DFT results

formula  space group  system  theory  remark  result
Ga2InCa5  I4/mcm  -  DFT-r2SCAN  -  field gradient Vzz (In) 1.80 ×10²¹ V/m²; field gradient's asymmetry (In) 0.00; quadrupole coupling size (In) 33.6 MHz; highest NQR line (In) 5.61 MHz; field gradient Vzz (Ga) -7.11 ×10²¹ V/m²; field gradient's asymmetry (Ga) 0.27
Sc4Sb3Se  Cmmm  -  HISS  -  elastic Debye temperature 345.4 K
Mg2Cd3Se3Te2  R3m  -3.6% uniaxial strain along [0001]  DFT-r2SCAN  -  volume 30.0 Å³ per atom
PtIrRhNb  Pmmm  -  DFT-r2SCAN  -  states at the Fermi level 0.64 per eV per atom
CrCsP2S7  C2  -  DFT-r2SCAN  -  electron density of states mass 8.1 m_e; effective density of conduction states at 300 K 5.7e+20 per cm³; distance to the next conduction band of its spin 0.02 eV; hole mass 6.0 m_e; hole density of states mass 5.8 m_e; effective density of valence states at 300 K 3.5e+20 per cm³
Y4SbSe3  I4/mmm  -  r2SCAN+rVV10  -  elastic constant (C11) 197 GPa; elastic constant (C12) 20.6 GPa; elastic constant (C13) 21.0 GPa; elastic constant (C33) 200 GPa; elastic constant (C44) 22.9 GPa; elastic constant (C66) 22.8 GPa
brannerite-type V2MgO6  -  300 K  r2SCAN+rVV10  -  frequency below which heat is carried (50%) 97 cm-1; frequency below which heat is carried (90%) 376 cm-1
Rh3Ru2FeSc2B2  Pbam  -  DFT-r2SCAN  -  largest spin moment within a sphere 3.32 μB; mean spin splitting in the top 1 eV of filled states 0.024 eV; mean spin splitting in the bottom 1 eV of empty states 0.029 eV; largest spin polarisation of a current 6 %; best other order less best altermagnet -1.3 meV per magnetic atom
ZrCu2TeSe2  C2/m  -  DFT-HSE06  -  calculated band gap 0.63 eV
a-TiSiTaOx (Ti:Si:Ta = 44:29:27)  -  -  r2SCAN+rVV10  a learned potential made the glass  density 4.541 g/cm³; Young's modulus 88.909 GPa; mean coordination of the cations 4.984; mean bond length 1.845 Å; formation energy -3.102 eV/atom
AuRh5Y6  Cmmm  -  DFT-r2SCAN  -  wavelength (dip in reflectance) 460 nm; reflectance (dip in reflectance) 35 %
D03 Co3Fe  -  Co/Fe site exchange, charge: 0  DFT-r2SCAN  -  energy to exchange two nearby atoms -0.24 eV
Sr2MgCu3As4  P-4m2  neutral As vacancy (site 1 of 3), 40-atom cell  MS1  -  density of states within about 0.4 eV of the Fermi level 0.155 states/eV per atom
PtIrNb14  Cmmm  -  DFT-r2SCAN  -  absorption of a small sphere in water (400 to 700 nm) 13 μm²/μm³; absorption of a small sphere in water (700 to 1350 nm) 3.0 μm²/μm³
VCeOTe2  C2/m  -  DFT-r2SCAN  -  electrons per atom (filled shells, O 2p) 4.8; band centre from the Fermi level (filled shells, O 2p) -4.70 eV; electrons per atom (filled shells, Te 5s) 1.8; band centre from the Fermi level (filled shells, Te 5s) -11.15 eV; electrons per atom (filled shells, Te 5p) 4.5; band centre from the Fermi level (filled shells, Te 5p) -2.72 eV
SmB3O6  C2/c  electrons  DFT-HSE06  -  Seebeck coefficient at 900 K (doping 1e+18 per cm³) -797 μV/K; Seebeck coefficient at 900 K (doping 1e+19 per cm³) -599 μV/K; Seebeck coefficient at 900 K (doping 1e+20 per cm³) -400 μV/K; Seebeck coefficient at 900 K (doping 1e+21 per cm³) -201 μV/K
ordered SrPt2Ga0.5Al1.5  P-4m2  -  DFT-r2SCAN  -  shear modulus 20.3 GPa; Young's modulus 57.2 GPa; Poisson ratio 0.41; density 9.31 g/cm³; hydrostatic bulk modulus 105 GPa; universal anisotropy index 5.0
CsBe2BO3F2  R32  -  DFT-r2SCAN  -  vibrational free energy (50 K) 95 meV/atom; vibrational free energy (100 K) 93 meV/atom; vibrational free energy (200 K) 83 meV/atom; vibrational free energy (298 K) 67 meV/atom; vibrational free energy (600 K) -12 meV/atom; vibrational free energy (1000 K) -168 meV/atom
IrTi2Si2  P4/mbm  -  DFT (LDA)  -  calculated band gap 0.00 eV
Mn2GdGe2  I4/mmm  -  DFT-r2SCAN  -  interband ε2 (0.5 eV) 28; interband ε2 (0.75 eV) 24; interband ε2 (1 eV) 19; interband ε2 (1.25 eV) 17; interband ε2 (1.5 eV) 16; interband ε2 (2 eV) 16
Mo2Ba3O9  R-3m  -  DFT-r2SCAN  -  bulk modulus 104 GPa
Pt3Gd7  P6_3mc  -  DFT-r2SCAN  -  magnetisation 2.32 T; spin polarisation at Fermi level -5 %
P21/m HfS3(001) on Pnma SrV2O6(101)  -  -  r2SCAN+rVV10  -  work of separation 0.40 J/m²; shortest distance across 2.97 Å; interface dipole -0.27 eV
TaZr4N4  I4/m  -  PET-OMat-S (machine-learned potential)  -  elastic constant C44 102.8 GPa; Poisson's ratio (Hill average) 0.272; longitudinal speed of sound in a polycrystal 6.634 km/s; transverse speed of sound in a polycrystal 3.714 km/s; elastic Debye temperature 522.6 K
HfIr3 (100)/PaAs (100) interface  -  -  r2SCAN+rVV10  -  work of separation 5.12 J/m²; shortest distance across 2.73 Å; contact potential 1.86 eV
PbSeO3  P2_1/m  -  DFT-r2SCAN  -  mean Bader charge (Pb) 1.49 e; mean Bader charge (Se) 2.00 e; mean Bader charge (O) -1.16 e
AlAg2Zr2  Cmmm  -  DFT-r2SCAN  -  wavelength (dip in reflectance) 570 nm; reflectance (dip in reflectance) 53 %
SrIn2Se4  Fddd  interstitial In, in the growth that favours it most  r2SCAN+rVV10 with HSE06 band edges  further charges may be stable  formation energy with Fermi level in mid gap 0.44 eV
ordered Hf0.75Zr0.25O2  P1  hole transport  r2SCAN with spin–orbit coupling  -  Seebeck coefficient at 300 K (doping 1e+18 per cm³) 629 μV/K; Seebeck coefficient at 300 K (doping 1e+19 per cm³) 432 μV/K; Seebeck coefficient at 300 K (doping 1e+20 per cm³) 246 μV/K; Seebeck coefficient at 300 K (doping 1e+21 per cm³) 118 μV/K
Pb3CaBr8  R-3m  -  r2SCAN+rVV10  -  distance to the next valence band 0.07 eV
Ga2Cu3Sc  P6_3/mmc  -  DFT-r2SCAN  -  width of the hyperbolic range of photon energy 0.08 eV; chroma C* 2; lightness L* 81; redness a* -1; yellowness b* 1; least plasma energy over polarisations 2.89 eV
PbBi2SnO6  R3  -  DFT-PBEsol  -  hole mass (harmonic mean over directions) 3.035 m_e